{"compound": "hcp Li", "space_group": "P63/mmc", "expt.": "Debye temperature 355 K (hcp, calorimetric, low-temperature limit)", "method": "GGA-PBEsol", "elastic Debye temperature [K]": 390.6}
{"compound": "Tl", "space_group": "P63/mmc", "system": "under 0.5 GPa pressure", "expt.": "Tl (α, A3, P63/mmc) at ambient pressure: Debye temperature 78.5 K", "method": "GGA-PBEsol", "elastic Debye temperature [K]": 82.17}
{"compound": "TaMo2", "space_group": "I4/mmm", "system": "on the lattice of WMo2", "method": "GGA-PBE", "elastic Debye temperature [K]": 407.4}
{"compound": "GaSb", "system": "ε_[001] = +3%, uniaxial", "expt.": "unstrained GaSb (F-43m): Debye temperature 266 K (referred to 0 K)", "method": "GGA-PBEsol", "elastic Debye temperature [K]": 251.8}